First-principles data

Q: What does r2SCAN shifted to the HSE06 gap+SOC give for K3YBi2S6 (space group #12)?
A: The refractive index at 589 nm normal to the ab plane is 2.68, the refractive index along the a axis at 589 nm is 3.11 and the refractive index for 589 nm light polarised parallel to the b-axis is 3.11.

Task: estimate the r2SCAN+rVV10 result for Tl2BaTcI8 (space group #2).
Answer: electric field gradient V_zz at Tc -6.03 ×10²¹ V/m², quadrupole asymmetry parameter for technetium 0.91, Tc NQCC (absolute value) 18.8 MHz and highest nuclear quadrupole resonance frequency of technetium 2.91 MHz

Task: estimate the PBEsol result for ordered Mg0.25Cd0.25Zn0.5Te0.75S0.25 (space group #8).
Answer: average volume per atom 28.0 Å³ per atom

Q: What does r2SCAN+SOC give for hole carriers in Bi6WO12 (space group #148)?
A: The absolute Seebeck coefficient S(T = 900 K) at doping level N = 1e+18 cm⁻³ is 714 μV/K, the absolute Seebeck coefficient S(T = 900 K) at doping level N = 1e+19 cm⁻³ is 516 μV/K, the absolute Seebeck coefficient S(T = 900 K) at doping level N = 1e+20 cm⁻³ is 320 μV/K and the absolute Seebeck coefficient S(T = 900 K) at doping level N = 1e+21 cm⁻³ is 139 μV/K.

Task: estimate the r2SCAN+U result for Sr2ZrVO6 (space group P-1).
Answer: Zr NQCC (absolute value) 16.9 MHz, highest nuclear quadrupole resonance frequency of zirconium 5.00 MHz, electric field gradient V_zz at V 5.78 ×10²¹ V/m², quadrupole asymmetry parameter for vanadium 0.16, V NQCC (absolute value) 7.27 MHz and highest nuclear quadrupole resonance frequency of vanadium 1.55 MHz

Q: What does PBEsol give for Sn3Si5 (space group R3m)?
A: The average volume per atom is 24.9 Å³ per atom.

Task: estimate the PBEsol result for a Cd-on-Cu substitution in Cu2O3 (space group #43) (1-in-12 replacement).
Answer: ΔE_sub -0.02 eV

Q: What does r2SCAN with HSE06 band edges give for a Co-on-Zn substitution in ZnGaAsS (space group #160) (under the most favorable growth conditions for the defect) (remark: further charges may be stable)?
A: The formation energy in the 0 charge state with the Fermi level at the valence band maximum is 0.19 eV, the formation energy in the -1 charge state with the Fermi level at the valence band maximum is 1.38 eV and the formation energy in the -2 charge state with the Fermi level at the valence band maximum is 4.18 eV.

Task: estimate the HSE06 result for Y3ScO6 (space group R-3) (+3% uniaxial strain along [0001]).
Answer: calculated minimum direct energy gap 6.055 eV, ΔE vs. the undeformed cell 5.316 meV atom⁻¹ and σ (uniaxial, tension positive) 4.248 GPa

Q: What does HSE06 give for Na2LiRhH6 (space group #164) (biaxially strained by -1.6% in the (0001) plane)?
A: The calculated minimum direct energy gap is 4.159 eV, the ΔE vs. the undeformed cell is 1.205 meV atom⁻¹ and the ⟨σ_∥⟩ (tension positive) is -1.074 GPa.

Q: What does r²SCAN give for LiAgPb2F6 (space group #148)?
A: The E_g (r2SCAN, no SOC) is 3.66 eV.

Q: What does r2SCAN+rVV10 with HSE06 band edges give for a Mg-on-Bi substitution in α-Bi2O2(SeO3) (Wyckoff position 4c at (0.38, 0.25, 0.47)) (remark: further charges may be stable)?
A: The ZPL (e⁻ capture at q = 0) is 3.35 eV, the lattice relaxation energy for electron capture by the 0 charge state is 1.26 eV, the average phonon energy for electron capture in charge state 0 is 40 meV, the HR factor S, lower limit (e⁻ capture, charge state 0) is 31.2, the classical nonradiative multiphonon (NMP) barrier for electron capture in charge state 0 is 0.86 eV and the luminescence peak if a centre of charge 0 captures an electron radiatively is 2.08 eV.

Q: What does PBEsol give for YScAl6 (space group #187)?
A: The D(E) averaged from about 0.2 eV below to about 0.2 eV above E_F is 0.417 states/eV per atom.

Task: estimate the r2SCAN+rVV10 shifted to the HSE06 gap result for ordered W0.5Mo0.5S2 (space group #38).
Answer: refractive index along the a axis at 589 nm 4.51, refractive index for 589 nm light polarised parallel to the b-axis 3.00 and refractive index at 589 nm for light polarized along c 4.46

Q: What does r²SCAN give for Ag(BF4)F (space group #15)?
A: The magnetic moment is 0.00 μB/atom.

Task: estimate the r²SCAN result for MnNb4S8 (space group P63/mmc).
Answer: Mn-3d N(E_F) per eV per Mn atom 0.21, Nb-4d N(E_F) per eV per Nb atom 0.87 and S-3p N(E_F) per eV per S atom 0.14